Compound & Space group & Method & Result \\
\hline
TiZr2Se6 & R-3 & rev-vdW-DF2 & cell volume V (hexagonal axes) 645.7 Å³; number of formula units Z 3 \\
hexagonal sodium beryllium phosphide (NaBeP) & P6$_{3}$/mmc, hexagonal & SOGGA & cell volume V 100.3 Å³; number of formula units Z 2 \\